Simulation summary

Compound, Symmetry, System, Functional, Remark, Average electron effective mass [m₀]
NH4Ge3O4(BO4), P-1, -, DFT (r2SCAN), -, 0.51
Sn2SiSeS3, Cm, -, hybrid DFT (HSE06), -, 0.58
Cd2Zn3Te5, I-4m2, -, r2SCAN+D3(BJ), -, 0.11
ordered CuAlS1.5Te0.5, C2, -, DFT (r2SCAN), -, 0.27
Lu2ZrO5, C2/c, -, WC, -, 1.77
La3SbO7, Cmcm, -, DFT (r2SCAN), -, 0.71
HgInTeI, P3m1, -, MGGAC, -, 0.20
ordered Mg0.25Cd0.75S0.5Te0.5, Cm, -, DFT (PBEsol), -, 0.11
Ba2ZrPdO6, Fm-3m, -, HLE17, doubtful, 0.37
LiBiO3, R3c, at the lattice parameters of LiNbO3, DFT (PBEsol), -, 0.44
CuScOS, P2221, -, DFT (r2SCAN), -, 1.00
Tl2POF5, I4mm, -, r2SCAN+rVV10, -, 0.59
YHBrCl, R3m, -, r2SCAN+rVV10, -, 1.80
Na2ClI, I-42d, -, r2SCAN+D3(BJ), -, 0.40
ordered SrS0.8Se0.2, C2/m, -, DFT (PBEsol), doubtful, 0.39
Rb2PbSn2Se4, C2/m, -, r2SCAN+rVV10, -, 0.38
CsAu, Pm-3m, -, rSCAN, -, 0.26
NaTlReBr6, P-31c, -, r2SCAN+rVV10, -, 5.20
MgMn2SiO6, R3, -, DFT (r2SCAN), not the ground state, 1.93
C14H14NiO16, P-1, -, r2SCAN+rVV10, -, 2.42
RbCuVCl6, C2, -, r2SCAN+U+rVV10, -, 11.00
ScHfNO2, I212121, "(001) biaxial strain, ε = +2%", mBEEF, -, 0.73
Ag2CO2Br2, C2/m, -, r2SCAN+rVV10, -, 0.50
Mg2Nb2O7, C2/m, -, SCAN+rVV10, -, 1.94
elpasolite Cs2AgBiBr6, -, at a pressure of 3 GPa, DFT (LDA), -, 0.27
FrLiZnTeSe, C2221, -, DFT (r2SCAN), -, 0.19
C14H24Ag2F4O4S4, P-1, -, r2SCAN+rVV10, -, 8.20
CsKInBi, R3m, at 1.5 GPa, AK13, -, 0.55
YSb15O24, Pm, -, "r2SCAN, without spin-orbit coupling, over all directions", -, 1.41
K4Na2AsBi, P-6m2, -, hybrid DFT (HSE06), -, 0.10
Rb2Cr2NpS6, C2/m, -, DFT (r2SCAN), -, 1.60
3R-LaCuO2, -, -, r2SCAN+D4, -, 0.74